N12 predicts that tetragonal MoRh₆Ga (P4/mmm) has a volume of the conventional unit cell (8 atoms) of 110.6 Å³.

SG4 predicts that tetragonal Cs₂RbTcO₄ (I4̄2m) has a volume of the unit cell (Z = 2) of 376.3 Å³ and a volume per atom of 23.52 Å³.